{"formula": "potassium barium cadmium phosphide (K2BaCdP2)", "sg": "Pmc2_1, no. 26", "xc": "r2SCAN+rVV10", "B0 [GPa]": 33}
{"formula": "radium europium palladium oxide (RaEu2PdO5)", "sg": "P4/mbm, no. 127", "xc": "DFT (r2SCAN)", "Js [T]": 1.05}
{"formula": "Ca-Mg-Bi compound CaMg5Bi4", "sg": "P-3m1, no. 164", "case": "CB electrons", "xc": "HSE06+SOC", "Seebeck coefficient α for a doping density of 1e+18/cm³ at 900 K [μV K⁻¹]": -77, "Seebeck coefficient α for a doping density of 1e+19/cm³ at 900 K [μV K⁻¹]": -85, "Seebeck coefficient α for a doping density of 1e+20/cm³ at 900 K [μV K⁻¹]": -132, "Seebeck coefficient α for a doping density of 1e+21/cm³ at 900 K [μV K⁻¹]": -51}
{"formula": "titanium tin oxide (Ti3Sn7O20)", "sg": "Cmmm, no. 65", "case": "Cl-on-O substitution, site 8o at 0.2 0 0.3", "xc": "r2SCAN with HSE06 band edges", "remark": "further charges may be stable", "zero-phonon energy for hole capture at a centre of charge 0 [eV]": 3.16, "Franck-Condon shift dFC for capture of a hole by a center of charge 0 [eV]": 0.69, "average phonon energy ⟨ħω⟩ for hole trapping at a defect of charge 0 [meV]": 80, "lower bound on the Huang–Rhys factor S for hole capture in charge state 0": 8.6, "classical barrier for nonradiative hole capture in charge state 0 [eV]": 2.21, "luminescence band maximum for radiative capture of a hole by the defect with charge 0 [eV]": 2.47}
{"formula": "Cu-Al compound CuAl", "sg": "P4/nmm, no. 129", "xc": "DFT (r2SCAN)", "Drude plasma frequency [eV]": 7.06, "rms band velocity at the Fermi level [×10⁵ m/s]": 10.7, "interconnect figure of merit ρλ [×10⁻¹⁶ Ω m²]": 11.1, "lowest free-carrier plasma energy [eV]": 5.94, "largest principal plasma frequency [eV]": 7.57, "resistivity × MFP along the best axis [×10⁻¹⁶ Ω m²]": 10.0}
{"formula": "magnesium iron tungsten nitride (MgFeW2N4)", "sg": "P2_1/m, no. 11", "xc": "DFT (r2SCAN)", "magnetic moment on the iron atom [Bohr magnetons]": 3.34}
{"formula": "magnesium mercury oxide (MgHgO2)", "sg": "R-3m, no. 166", "case": "Fe-on-Mg substitution", "xc": "r2SCAN with HSE06 band edges", "(+1/+2) defect level below the bottom of the conduction band [eV]": 2.70, "(0/+1) defect level above the top of the valence band [eV]": 2.63}
{"formula": "alpha-Al2O3", "sg": "R-3c", "case": "Zn on Al's site next to a vacancy of Al", "xc": "DFT (r2SCAN)", "remark": "Zn_Al–v_Al(+2) can rearrange into a lower defect; Zn_Al–v_Al(+1) can rearrange into a lower defect; Zn_Al–v_Al can rearrange into a lower defect", "(+1/+2) defect level above the top of the valence band [eV]": -0.07}
{"formula": "Y3AsTe2", "sg": "P-3m1", "xc": "r2SCAN+rVV10", "CIE 1976 lightness": 50, "CIELAB red-green coordinate a*": -3, "CIELAB b*": -10, "chroma C*": 11}
{"formula": "rhombohedral BiAlO3", "sg": "R3c, no. 161", "xc": "DFT (PBEsol)", "V/N [A^3/atom]": 11.0}
{"formula": "Sc2Mg2AgAu2Zn", "sg": "P-4m2, no. 115", "xc": "DFT (r2SCAN)", "mean Bader atomic volume of scandium [Å^3]": 11.3, "mean Bader atomic volume of magnesium [Å^3]": 6.0, "mean Bader atomic volume of silver [Å^3]": 25.2, "mean Bader atomic volume of gold [Å^3]": 31.6, "mean Bader atomic volume of zinc [Å^3]": 22.6}
{"formula": "Rh-Au-Bi compound RhAuBi6", "sg": "R-3, no. 148", "xc": "r2SCAN+rVV10", "abs. cross section per particle volume (small sphere in water, 400–700 nm) [μm²/μm³]": 12, "abs. cross section per particle volume (small sphere in water, 700–1350 nm) [μm²/μm³]": 2.7}